Calculated properties

HSE06+SOC run on Cd2TeSe [I-42d] finished: undoped electrical conductivity over relaxation time at 900 K = 0.0016 ×10¹⁸ per Ω m s
r2SCAN+rVV10 run on calcium indium telluride (CaIn6Te10) [C2] finished: electron effective mass = 0.60 m₀
DFT-r2SCAN run on Ca-Ga-Sn compound Ca2GaSn [P2_1/m] finished: mean Ca Bader volume = 16.1 Å^3, mean Ga Bader volume = 36.5 Å^3, mean Sn Bader volume = 44.4 Å^3
r2SCAN+rVV10 run on potassium lead tin chloride (K2PbSnCl6) [R3] finished: barycentre of the filled part of the Sn 5s band referenced to the valence band edge Ev = -4.51 eV, Sn 5p electron count per atom (filled states) = 1.4, Cl 3p electron count per atom (filled states) = 5.6, barycentre of the filled part of the Cl 3p band referenced to the valence band edge Ev = -2.47 eV
DFT-r2SCAN run on RbNa3Cu2P2 [Pm] finished: mean atomic volume = 22.1 Å3/atom
DFT-r2SCAN run on Sr6Pt2N [P21/c] finished: mean atomic volume = 31.4 Å3/atom
DFT-r2SCAN run on Sr-Zn-Ga compound Sr3Zn4Ga4 [Immm] finished: K0 = 50 GPa
r2SCAN+rVV10 with HSE06 band edges run on magnesium aluminum selenide (MgAl2Se4) [R-3m], magnesium on the aluminum site, under the most favorable growth conditions for the defect (remark: further charges may be stable) finished: formation energy at the VBM for charge state 0 = 0.25 eV, formation energy at the VBM for charge state -1 = 0.84 eV
DFT-r2SCAN run on lanthanum scandium aluminum sulfide (La2ScAlS6) [P2_1/c] finished: mean La Bader volume = 20.6 Å^3, mean Sc Bader volume = 9.9 Å^3, mean Al Bader volume = 4.7 Å^3, mean S Bader volume = 26.9 Å^3
DFT-r2SCAN run on Mg2Ta2O7 [P-1], at 600 K finished: a-axis κph within one 100 nm crystallite = 2.0 W/(m K), intragranular κ_lat along the b axis (grain size 100 nm) = 2.2 W/(m K), κL ∥ c (within one 100 nm grain) = 2.1 W/(m K)
DFT-r2SCAN run on Mg-Ni-Ga compound MgNi2Ga2 [P-3m1] finished: EFG tensor eigenvalue Vzz for Mg = 2.90 ×10²¹ V/m², (Vxx − Vyy)/Vzz at the Mg site = 0.00, magnitude of the Mg quadrupole coupling constant = 13.9 MHz, highest-frequency Mg NQR line = 4.18 MHz, EFG tensor eigenvalue Vzz for Ga = -9.76 ×10²¹ V/m², (Vxx − Vyy)/Vzz at the Ga site = 0.00
DFT-r2SCAN run on Ca-Pt-Sn compound Ca3Pt2Sn7 [Cmmm] finished: wavelength of the reflectance dip = 460 nm, reflectivity at the bottom of the spectral dip = 49 %
DFT-r2SCAN run on La-Ir-Ga compound La4IrGa12 [Im-3m] finished: absorption cross section per particle volume (C_abs/V) for a small sphere immersed in water, 400 to 700 nm = 13 μm²/μm³, absorption cross section per particle volume (C_abs/V) for a small sphere immersed in water, 700 to 1350 nm = 3.8 μm²/μm³
DFT-HSE06 run on niobium molybdenum silicide (NbMoSi) [P31m] finished: average DOS within approximately ±0.4 eV of the Fermi level = 0.296 states/eV per atom
DFT-HSE06 run on amorphous As51Sb9S40 (remark: a learned potential made the glass) finished: calculated energy gap excluding band tails = 2.169 eV
r2SCAN+rVV10 run on Cu2GeTe3 [Imm2] finished: average vibrational frequency of the copper atoms = 135 cm^-1, average vibrational frequency of the germanium atoms = 166 cm^-1, average vibrational frequency of the tellurium atoms = 116 cm^-1
DFT-r2SCAN run on Li2Mg2NiIrSn2 [P-4m2] finished: interband contribution to ε2 at 0.5 eV = 70, interband contribution to ε2 at 0.75 eV = 22, interband contribution to ε2 at 1 eV = 9.5, interband contribution to ε2 at 1.25 eV = 5.1, interband contribution to ε2 at 1.5 eV = 4.9, interband contribution to ε2 at 2 eV = 8.5
DFT-PBEsol run on La-Ag-Zn compound LaAgZn2 [R3m] finished: softest optical mode frequency at q = 0 (negative if unstable) = 56.86 cm^-1, phonon-limited in-plane resistivity ρab at 300 K = 43.68 micro-ohm cm, 300 K lattice-scattering resistivity along c = 167.0 micro-ohm cm, λ = 0.983, conduction-electron mean free path at 300 K = 3.099 nm
DFT-r2SCAN run on La0.81Ti0.19Ox glass (remark: a learned potential made the glass) finished: total dielectric constant (electronic + ionic) = 24.577
DFT-r2SCAN run on Ca2MgPt3Ga4 [P-4m2] finished: real part ε1 of the complex permittivity for 633 nm light = -13, ε″(633 nm) = 13
r2SCAN+rVV10 run on trigonal La2O3(01-11) covered by cubic LiZn(111) (remark: this method failed a lab check: work of separation) finished: interface separation energy = 0.98 J m-2
DFT-r2SCAN run on Zr-Nb-Ga compound ZrNbGa6 [P4/mmm] finished: Ga 4p electron count per atom (filled states) = 2.0, gallium 4p band centre (filled states only, Fermi level at zero) = -3.92 eV
rev-vdW-DF2 run on Au2Al [P-62m] finished: average DOS within approximately ±0.2 eV of the Fermi level = 0.371 states/eV per atom
r2SCAN with HSE06 band edges run on scheelite-type calcium tungsten oxide, oxygen self-interstitial (remark: further charges may be stable) finished: photoluminescence linewidth at 300 K for recombination of a conduction-band electron with the defect in charge state -1 = 0.77 eV
r2SCAN+rVV10 run on Ca2CdAs2 [Cmc21] finished: formation energy per atom = -1.12 eV per atom
DFT-r2SCAN run on Zr4Tl2AlN2 [R3m] finished: D_calc = 8.43 g/cm³, cohesive energy per atom = 5.40 eV per atom, D(EF) = 0.502 per eV per atom
HSEsol run on CeRuAsO [P4/nmm] finished: magnetization M = 0.25 μ_B/atom
DFT-r2SCAN run on Ca-Rh-In compound CaRh4In6 [I-42m] finished: plasma frequency = 2.83 eV, Fermi velocity vF (rms) = 3.50 ×10⁵ m/s, figure of merit ρ0λ = 23.3 ×10⁻¹⁶ Ω m², ωp,min = 2.83 eV, plasma frequency along the direction where it is highest = 2.85 eV, best-axis ρλ = 22.1 ×10⁻¹⁶ Ω m²
DFT-r2SCAN run on (AgxCu1−x)2CdSiS4 (x = 0.875) [Pmn2_1], random solid solution finished: formation energy per atom = -0.58 eV per atom
DFT-HSE06 run on BaMg2Si2O7 [C2/c], +1.5% biaxial strain in the (001) plane finished: calculated electronic band gap = 6.20 eV
HSE06@PBE run on In2SeS, 2D slab, bilayer, parallel stacking, S over In (remark: doubtful) finished: electron affinity = 4.18 eV
r2SCAN+rVV10 run on hafnium platinum sulfide (Hf2PtS6) [P-3m1], iodine atom occupying a sulfur lattice site (site 3 of 3), sublattice concentration 1/24 finished: ΔE_sub = 1.13 eV